Simulation summary

Calculations on NbCo8 in I4/mmm with r2SCAN + SOC yield a spin-only magnetisation of 1.36 T. Calculations on Fe1 Ni2 Se4 in C2/m with r2SCAN + SOC yield a spin-only magnetisation of 0.16 T.